Simulation summary

ZnSb$_2$O$_6$ (No. 12), under an applied pressure of 5 GPa by hybrid DFT (HSE06) -> distance from zinc to the furthest atom in its first coordination sphere 1.986 angstrom, (V − V$_0$)/V$_0$ -4.043 %